1. triclinic Ag5NpCl12 (P-1): r2SCAN+rVV10 formation energy -1.04 eV/atom
2. hexagonal MoReN (P6_3mc): DFT-r2SCAN formation energy -0.28 eV/atom